Computed values

Y2GeO5(10-1) [C2/c]/TaON(11-1) [P2_1/c] interface
functional: r2SCAN+rVV10 with HSE06 band edges
valence band offset (Y2GeO5 relative to TaON): -1.66 eV
conduction band offset (Y2GeO5 relative to TaON): 1.12 eV